First-principles data

compound, space group, method, result
Al2As2GaN, Cm, HSE06, conventional cell volume (Z = 2) 224.8 Å³
FeGe2 (iron digermanide), Fmmm, PBEsol, unit cell volume 331.5 Å³; number of formula units Z 8
2H-AgInO2, P6_3/mmc, r²SCAN, cell volume V (8 atoms) 118.5 Å³
gamma′-Co3Ti, -, PBEsol, conventional cell volume 44.95 Å³; number of formula units Z 1
OSi3Ti5, P6_3/mcm, r²SCAN, unit cell volume (Z = 2) 243.4 Å³
Ba4CrF2Fe3La2O12, Pmma, r²SCAN+U, cell volume V (Z = 2) 679.7 Å³
Al2BeN4Sn2, Pmn2_1, r²SCAN+rVV10, conventional cell volume 934.6 Å³; number of formula units Z 8
AlBiO6Sc2, R3, PBE, cell volume V (hexagonal axes) 367.1 Å³; number of formula units Z 3
InTl5Y2, I4/mmm, PBE, unit cell volume 431.7 Å³; number of formula units Z 2
3R-WS2, R3m, PET-MAD-S 1.6+D3(BJ) (machine-learned potential), "unit cell volume (hexagonal axes, 9 atoms) 160.7 Å³; volume per atom 17.86 Å³"
Nb2Sn, Fmmm, HSE06, cell volume 226.6 Å³; number of atoms in the cell 12
Co2AsPS2, Pm, PBEsol, cell volume V 81.95 Å³; number of atoms in the cell 6
Zn2Ga3, C2/m, r²SCAN, unit cell volume 164.6 Å³; number of formula units Z 2; volume per atom 16.46 Å³
N2ScZr, P4/mmm, optPBE-vdW, volume of the conventional unit cell (Z = 1) 47.53 Å³
β-magnesium pyrophosphate, -, r²SCAN, volume of the conventional unit cell 232.6 Å³; number of atoms in the cell 22; volume per atom 10.57 Å³
As2KTc3, C2/m, r²SCAN, cell volume (24 atoms) 479.5 Å³
AgCaF5, P-1, r²SCAN, volume of the conventional unit cell 220.4 Å³; number of formula units Z 2; volume per atom 15.74 Å³
AlNaP2Se6, C2, r²SCAN+D3(BJ)-ATM, volume of the conventional unit cell 487.8 Å³; number of atoms in the cell 20
Pt3Sc5, P6_3/mcm, r²SCAN, volume of the conventional unit cell (Z = 2) 310.1 Å³; volume per atom 19.38 Å³
CoNi2PtSi4, Pm, r²SCAN, conventional cell volume (8 atoms) 100.9 Å³
ordered In0.25Al0.75N, Pm, PBEsol+D3(BJ), unit cell volume 91.66 Å³; number of atoms in the cell 8
Y3CoZn2, P4/mmm, LDA, unit cell volume (6 atoms) 117.8 Å³
LiGaO2 (lithium gallate), P3_121, r²SCAN, unit-cell volume 124.7 Å³; number of atoms in the cell 12; volume per atom 10.39 Å³
Ge5SiSn4, R3m, HSE06, cell volume V (hexagonal axes) 818.4 Å³; number of formula units Z 3; volume per atom 27.28 Å³